Calculated properties

Calculations on TiHf3Sb2As2 (P3m1, #156) with DFT-r2SCAN yield an imaginary part of the interband dielectric function at 0.5 eV of 54, an imaginary part of the interband dielectric function at 0.75 eV of 41, an imaginary part of the interband dielectric function at 1 eV of 34, an imaginary part of the interband dielectric function at 1.25 eV of 27, an imaginary part of the interband dielectric function at 1.5 eV of 20 and an imaginary part of the interband dielectric function at 2 eV of 17.

Calculations on C on O's site next to Hf on Si's site in α-quartz SiO2 (P3221) with DFT-HSE06 yield a complex binding energy ((C(O)-Hf(Si))^{0} from C(O)^{0} + Hf(Si)^{0}, positive = bound) of -0.50 eV.

With r2SCANh, we obtain for Hg2Cd3SSe4 (Imm2) a calculated minimum vertical band gap of 0.769 eV.

With r2SCAN+rVV10, we obtain for C13H11Cl2CuN3OS (P-1, #2) an E_form of -0.15 eV atom⁻¹.

With DFT (LDA), we obtain for Fe5Si (P-3m1) (-1% biaxial strain in the (0001) plane) a magnetic moment of 1.40 Bohr magnetons per atom.

Calculations on PtK3P2 (C2/c, #15) with DFT-HSE06 yield a calculated band gap with SOC of 0.00 eV.

Calculations on GaCu4Sc (F-43m, #216) with vdW-DF-C09 yield a lowest zone-center optical phonon frequency (negative if imaginary) of 77.99 cm⁻¹.

Calculations on C19H16O2 (P21) with r2SCAN+rVV10 yield an energy above hull (E_hull) of 213 meV per atom, an E_coh per atom of 5.19 eV atom⁻¹ and a density of 1.32 g/cm³.

Calculations on Sc3Y2Se6 (C2/m, #12) with DFT-r2SCAN yield a C11 of 125 GPa, a C12 of 33.9 GPa, a C13 of 46.8 GPa, a C22 of 127 GPa, a C23 of 46.8 GPa and a C33 of 113 GPa.

With r2SCAN with HSE06 band edges, we obtain for lanthanum on the strontium site (LaSr) in Zr7Sr2O16 (R-3, #148) (Δμ at the growth limit of lowest defect ΔHf) a formation energy in the +1 charge state with the Fermi level at the valence band maximum of -4.53 eV.

Calculations on ordered HgSe0.75S0.25 (P-1, #2) with rev-vdW-DF2 yield a median optical transition energy of 3.457 eV, an energy relative to the Pm ordering of -0.418 meV per atom and a hole effective mass mh* harmonically averaged over directions of 0.649 m₀.

With DFT-r2SCAN, we obtain for B2 RuV (Pm-3m, #221) a V–Ru nearest-neighbor distance of 2.60 angstrom.

Calculations on Ga2ZnPtCa (Imm2, #44) with DFT-r2SCAN yield a C44 of 29.4 GPa, a C55 of 30.8 GPa and a C66 of 23.6 GPa.

Calculations on hexagonal Pd2Ge (P-62m, #189) with DFT-HSE06 yield a volume of 14.9 Å³/atom.

With HSE06 + spin-orbit coupling, we obtain for hole-type charge carriers in Ba(OH)2·H2O (Pmc2_1, #26) a maximum power factor per unit relaxation time (PF/τ) at 300 K of 24 ×10¹⁰ W/(m K² s), a maximum power factor per unit relaxation time (PF/τ) at 600 K of 40 ×10¹⁰ W/(m K² s) and a maximum power factor per unit relaxation time (PF/τ) at 900 K of 41 ×10¹⁰ W/(m K² s).

With DFT-r2SCAN, we obtain for a largely disordered Ba3Ni gate electrode on a-HfO2, with 4.5 interfacial O atoms per nm² (remark: a learned potential made the glass) a separated-electrode WF of 2.564 eV.